{"formula": "YBi(PO4)2", "sg": "I-4m2", "case": "bismuth on the yttrium site (Bi_Y)", "xc": "r2SCAN with HSE06 band edges", "remark": "further charges may be stable", "(−4/0) defect level above the top of the valence band [eV]": 4.87, "(−4/0) defect level below the bottom of the conduction band [eV]": 1.37}
{"formula": "Mg2B24C", "sg": "P-4n2", "xc": "r2SCAN", "average frequency weighted by the Mg partial VDOS [cm-1]": 316, "average frequency weighted by the B partial VDOS [cm-1]": 716, "average frequency weighted by the C partial VDOS [cm-1]": 718}
{"formula": "B2 NiSi", "sg": "Pm-3m", "xc": "r2SCAN", "lightness (L*)": 85, "CIELAB a*": -2, "CIE b*": 17, "C*ab": 17}
{"formula": "C14H15BrO", "sg": "P21", "xc": "r2SCAN+rVV10", "stiffness coefficient c44 [GPa]": 4.1, "stiffness coefficient c55 [GPa]": 2.1, "stiffness coefficient c66 [GPa]": 3.8, "stiffness coefficient c15 [GPa]": 0.2, "stiffness coefficient c25 [GPa]": 0.4, "stiffness coefficient c35 [GPa]": -0.6}
{"formula": "NbMoVCrC2", "sg": "P4mm", "xc": "HSEsol", "remark": "without LO-TO splitting", "highest optical phonon frequency at Γ [cm-1]": 730}
{"formula": "K3Gd(C2O4)3·3H2O", "sg": "P-1", "xc": "r2SCAN+rVV10", "hole mass 7° off [01−1] [m_0]": 13, "effective mass of holes at 12° to the bc-plane normal [m_0]": 32}
{"formula": "BaMgMoF7", "sg": "P21/c", "xc": "r2SCAN+U", "E_above_hull [meV per atom]": 0.0, "density ρ [g cm⁻³]": 4.71}
{"formula": "HgNiF2", "sg": "Fdd2", "xc": "r2SCAN+U", "magnitude of the Ni spin magnetic moment with spin-orbit coupling [μB]": 1.69}
{"formula": "AgAuAl2O4", "sg": "P-6m2", "case": "at 10 gigapascals", "xc": "PBEsol", "remark": "without LO-TO splitting", "highest optical phonon frequency at Γ [cm-1]": 819}
{"formula": "Cu2InGaS4", "sg": "I-42m", "xc": "HSE06 + SOC", "ratio of a-axis electrical conductivity to relaxation time at 900 K without doping [×10¹⁸ per Ω m s]": 0.0010, "intrinsic c-axis conductivity per unit relaxation time (σc/τ) at T = 900 K [×10¹⁸ per Ω m s]": 0.00095}
{"formula": "Ba2AgTaO6", "sg": "Fm-3m", "xc": "r2SCAN", "average electron effective mass [m_0]": 1.20}
{"formula": "SrEuBr2F2", "sg": "P4mm", "xc": "r2SCAN+rVV10", "electron effective mass mn* (density of states) [m_0]": 0.37, "conduction-band effective DOS at 300 K [cm^-3]": 5.8e+18, "energy separation to the next conduction band of the same spin [eV]": 0.43, "energy distance to the bottom of the conduction band of opposite spin [eV]": 0.18, "density of states effective mass of holes [m_0]": 32, "300 K effective density of valence-band states NV [cm^-3]": 4.6e+21}
{"formula": "K3GeTe3", "sg": "C2/c", "xc": "r2SCAN+rVV10", "Ge–Ge nearest-neighbor distance [Å]": 2.49, "Ge–Te nearest-neighbor distance [Å]": 2.57, "K–Te nearest-neighbor distance [Å]": 3.41}
{"formula": "RbSe", "sg": "Immm", "xc": "r2SCAN+D3(BJ)", "remark": "doubtful: it includes the strain energy of another functional's geometry", "E_form [eV/atom]": -1.09}
{"formula": "Sr2Pt4P3", "sg": "I-4m2", "xc": "r2SCAN", "mean Bader charge on strontium atoms [e]": 1.43, "mean Bader charge on platinum atoms [e]": -0.53, "mean Bader charge on phosphorus atoms [e]": -0.25}
{"formula": "Ni3C", "sg": "R-3c", "case": "-1% [11-20] uniaxial strain", "xc": "BEEF-vdW", "average DOS within approximately ±0.2 eV of the Fermi level [states/eV per atom]": 0.657, "strain energy [meV per atom]": 0.457, "uniaxial stress (tension positive) [GPa]": -1.441}
{"formula": "P2/c ScNbO4(010) on R-3c TeO3(01-12)", "xc": "r2SCAN+rVV10", "ideal work of separation (W_sep) [J m-2]": 2.06, "shortest interatomic distance across the interface [Å]": 1.92, "interface dipole potential step ΔV [eV]": -2.28}
{"formula": "Mn4Fe3Al2", "sg": "P-1", "case": "(111) surface", "xc": "r2SCAN", "WF [eV]": 4.50}
{"formula": "Cs2CdSiO4", "sg": "C2221", "xc": "HSE06", "calculated minimum direct energy gap [eV]": 4.48}
{"formula": "CuGa2AsSe2", "sg": "I-4m2", "xc": "r2SCAN shifted to the HSE06 gap", "calculated blueshift of the absorption onset from the bandgap [eV]": 0.02, "lowest photon energy with direct absorption coefficient α_dir ≥ 10 μm⁻¹ [eV]": 2.09, "optical absorption coefficient for vertical transitions at a wavelength of 589 nm [per μm]": 11, "photovoltaic efficiency limit of a 0.5 μm film from direct optical transitions [%]": 28.0}
{"formula": "Cs2RbSn2Br7", "sg": "I4/mmm", "xc": "r2SCAN+rVV10 shifted to the HSE06 gap", "calculated blueshift of the absorption onset from the bandgap [eV]": 0.00, "lowest photon energy with direct absorption coefficient α_dir ≥ 10 μm⁻¹ [eV]": 2.05, "optical absorption coefficient for vertical transitions at a wavelength of 589 nm [per μm]": 11, "photovoltaic efficiency limit of a 0.5 μm film from direct optical transitions [%]": 33.4}
{"formula": "Ba2N2Se", "sg": "C2/c", "xc": "r2SCAN+rVV10", "stiffness coefficient c46 [GPa]": -14.8}
{"formula": "BaCa2Zn3", "sg": "P4/mmm", "xc": "r2SCAN", "remark": "metallic, and in good metals electrons carry most of the heat", "Pugh ratio (K/G)": 1.74, "longitudinal sound velocity vL [km/s]": 3.62, "transverse sound velocity [km/s]": 2.07, "vm [km/s]": 2.30, "ΘD [K]": 227, "minimal lattice thermal conductivity (k_min) [W/(m K)]": 0.48}
{"formula": "Hf2TiSe4Te2", "sg": "C2/m", "case": "2D sheet, 2 layers thick", "xc": "MS0", "average DOS within approximately ±0.2 eV of the Fermi level [states/eV per atom]": 0.224}
{"formula": "Pd5B2(11-1) deposited on RbBr(100)", "xc": "r2SCAN+rVV10 with HSE06 band edges", "remark": "this method failed a lab check: a barrier's change between two metals on one substrate", "φBn [eV]": 2.13, "φBp [eV]": 3.23}
{"formula": "Cu2ZnGeTe2S2", "sg": "Pmn21", "xc": "r2SCAN+rVV10", "density ρ [g cm⁻³]": 5.44, "energy relative to competing phases [meV per atom]": 53, "cohesive energy per atom [eV/atom]": 3.49}
{"formula": "CuVO3", "sg": "Im-3", "case": "neutral Cu vacancy, site 2a at 0 0 0, Cu-rich", "xc": "r2SCAN", "remark": "Another defect let the crystal relax to a form that is 4 meV per atom lower, so the crystal may be unstable, though in a metal so small a gain may come from the sampling of k-points", "formation energy [eV]": -0.69}
{"formula": "TaNiB2", "sg": "Pnma", "case": "electron transport", "xc": "r2SCAN + SOC", "remark": "The undoped crystal's own electrons and holes change the coefficient by 10 μV/K or more up to 10²¹ per cm³ at 300 K, up to 10²¹ at 600 K and up to 10²¹ at 900 K, and the second set's often at heavier doping and lower temperature too. Those values, of which some even have their sign reversed, hang on the overlap, and on giving electrons and holes the same relaxation time. r2SCAN can close a real gap. HSE06 gives these bands no gap", "maximum S²σ/τ at 300 K [×10¹⁰ W/(m K² s)]": 0.014, "maximum S²σ/τ at 600 K [×10¹⁰ W/(m K² s)]": 0.047, "maximum S²σ/τ at 900 K [×10¹⁰ W/(m K² s)]": 0.085}
{"formula": "ordered K0.5Li0.5FeBr4", "sg": "P-3", "xc": "r2SCAN+U+rVV10", "mean atomic spin moment of iron including its induced spin density [μB]": 5}
{"formula": "Mg3Fe2O5", "sg": "P-1", "xc": "HSE06", "calculated band gap [eV]": 3.02}
{"formula": "La2ZnPtO6", "sg": "R-3", "xc": "r2SCAN", "average on-site IFC (La) [N/m]": 168, "average on-site IFC (Zn) [N/m]": 156, "average on-site IFC (Pt) [N/m]": 668, "average on-site IFC (O) [N/m]": 174}
{"formula": "BaCaZnP2", "sg": "Cmc21", "case": "600 K", "xc": "r2SCAN+rVV10", "cubic anharmonicity of the forces at classical thermal amplitudes as a percentage of the harmonic term": 28, "four-phonon percentage of the total scattering rate of heat-carrying phonons": 8, "percentage of κ_lat carried by phonon coherences": 11}